First-principles data

r²SCAN+U gives FeBa2As2O6 (space group C2/m, monoclinic) an other spins edge below the valence band top of 0.59 eV and an other spins edge above the conduction band bottom of 0.02 eV.